First-principles data

- CoNb₃S₆ (P6₃22): DFT (r2SCAN) incompressibility 86 GPa